## Mg2PtSr (space group #63)
PBEsol with spin–orbit coupling results
phonon energy at which the cumulative resistivity at 77 K reaches 50% of its total: 9.3 meV

## B2 AlNi (space group #221)
r2SCAN results
phonon energy at which the cumulative resistivity at 77 K reaches 50% of its total: 17 meV

## NaCl-type AsIn
r2SCAN results
phonon energy at which the cumulative resistivity at 77 K reaches 50% of its total: 8.9 meV

## CGe6Zr10 (space group #162)
r2SCAN results
phonon energy at which the cumulative resistivity at 77 K reaches 50% of its total: 14 meV

## LaOsSi3 (space group I4mm)
PBEsol with spin–orbit coupling results
phonon energy at which the cumulative resistivity at 77 K reaches 50% of its total: 15 meV

## MoRhP (space group Pnma)
r2SCAN results
phonon energy at which the cumulative resistivity at 77 K reaches 50% of its total: 17 meV

## InIr2Zr (space group #139)
r2SCAN results
phonon energy at which the cumulative resistivity at 77 K reaches 50% of its total: 12 meV